compound, space group, theory, excess of the least direct gap over the band gap by DD-r2SCANH [eV]
ScBiO3, No. 148, DD-r2SCANH with spin-orbit coupling, 0.64
zinc-blende LiF, F-43m, DD-r2SCANH, 0.00
RbBiSiS4, P21/c, DD-r2SCANH with spin-orbit coupling, 0.15
AlScO3, No. 221, DD-r2SCANH, 0.97
Na6OTe2, No. 225, DD-r2SCANH with spin-orbit coupling, 0.05